Simulation summary

At the r2SCAN, averaged at 300 K, over all directions level, α-quartz SiO$_{2}$ [P3$_{1}$21, No. 152] shows a direction-averaged hole mass of 4.83 m₀. According to r2SCAN, averaged at 300 K, over all directions, In$_{2}$Ge$_{2}$O$_{7}$ [Fd-3m, No. 227] has a direction-averaged hole mass of 4.03 m₀.